Simulation summary

crystal & space group & functional & result \\
\hline
SnGeSb$_3$O$_{10}$ & C2, No. 5 & PBEsol & cell volume V 381.5 Å³; number of atoms in the cell 30 \\
LaPt$_2$Ag$_3$ & P6/mmm, No. 191 & HSE06 & cell volume V (6 atoms) 120.4 Å³; volume per atom 20.06 Å³ \\
ZnIn$_3$PTe$_3$Se & P1, No. 1 & PBEsol & cell volume V (Z = 1) 267.9 Å³ \\
beryllia (BeO) & P6$_3$/m, No. 176 & GAM & cell volume V (12 atoms) 103.8 Å³; volume per atom 8.652 Å³ \\
Cu$_5$ScO$_4$ & P2$_1$/c, No. 14 & r2SCAN & cell volume V 1024 Å³; number of atoms in the cell 80 \\
Ti3GaC & Pm-3m & MS-B86bl & cell volume V (5 atoms) 71.93 Å³ \\
Cr$_4$NiGaC$_2$ & P-6m2, No. 187 & rSCAN & cell volume V 84.20 Å³; number of formula units Z 1; volume per atom 10.53 Å³ \\
CsPbO$_6$I & P312, No. 149 & CHGNet 0.3.0 (machine-learned potential) & cell volume V 180.3 Å³; number of formula units Z 1 \\
La$_2$Si$_3$O$_9$ & P-1, No. 2 & r2SCAN & cell volume V 430.6 Å³; number of atoms in the cell 28 \\
Ga2SeS & P-6m2 & LDA & cell volume V 177.8 Å³; number of formula units Z 2; volume per atom 22.22 Å³ \\
LiTiReO$_6$ & P312, No. 149 & r2SCAN & cell volume V 101.1 Å³; number of formula units Z 1 \\
MgZrNiRh & F-43m, No. 216 & r2SCAN & cell volume V 250.7 Å³; number of atoms in the cell 16 \\